{"formula": "Mg2Al", "sg": "P-62m", "xc": "DFT-r2SCAN", "unit cell volume (Z = 3) [Å³]": 182.4}
{"formula": "MnLiO₂", "sg": "#14", "xc": "r2SCAN+U", "unit cell volume (8 atoms) [Å³]": 73.28, "volume per atom [Å³]": 9.160}
{"formula": "CsLiMgO2", "sg": "C2/m", "xc": "DFT-r2SCAN", "unit cell volume (Z = 4) [Å³]": 306.2}
{"formula": "KFeO2", "sg": "Pbca", "xc": "optB86b-vdW", "unit cell volume [Å³]": 975.4, "number of formula units Z": 16, "volume per atom [Å³]": 15.24}
{"formula": "Ru₄BaSi₂B₂", "sg": "#81", "xc": "DFT-PBE", "unit cell volume (Z = 2) [Å³]": 283.0}
{"formula": "TaSiC2", "sg": "P63mc", "xc": "SevenNet-0 (machine-learned potential)", "unit cell volume [Å³]": 97.88, "number of formula units Z": 2, "volume per atom [Å³]": 12.24}
{"formula": "ZnAuCsSe₂", "sg": "#67", "xc": "AM05", "unit cell volume (Z = 4) [Å³]": 582.7}
{"formula": "Ag₅Zn₃", "sg": "#6", "xc": "DFT-PBE", "unit cell volume (8 atoms) [Å³]": 132.4, "volume per atom [Å³]": 16.55}
{"formula": "ordered Cd₀.₇₅Zn₀.₂₅Te", "sg": "#121", "xc": "DFT-HSE06", "unit cell volume [Å³]": 538.2, "number of atoms in the cell": 16}
{"formula": "GaAlIn₄Te₂Se₄", "sg": "#8", "xc": "MACE-MPA-0+D3(BJ) (machine-learned potential)", "unit cell volume (24 atoms) [Å³]": 721.0}
{"formula": "NbZrO₄", "sg": "#119", "xc": "DFT-PBEsol", "unit cell volume [Å³]": 162.7, "number of formula units Z": 2}
{"formula": "VTiO₄", "sg": "#109", "xc": "DFT-PBEsol", "unit cell volume (24 atoms) [Å³]": 240.9, "volume per atom [Å³]": 10.04}
{"formula": "Ag2NaLiZn2Se4", "sg": "C222", "xc": "DFT-HSE06", "unit cell volume [Å³]": 598.4, "number of formula units Z": 2}
{"formula": "ω-Ta", "sg": "#191", "xc": "rVV10", "unit cell volume [Å³]": 57.18, "number of atoms in the cell": 3, "volume per atom [Å³]": 19.06}
{"formula": "ordered HfSe₀.₅Te₁.₅", "sg": "#156", "xc": "r2SCAN+rVV10", "unit cell volume [Å³]": 177.7, "number of atoms in the cell": 6}
{"formula": "ZrSi₂", "sg": "#70", "xc": "PET-OMAD-S (machine-learned potential)", "unit cell volume [Å³]": 389.7, "number of formula units Z": 8}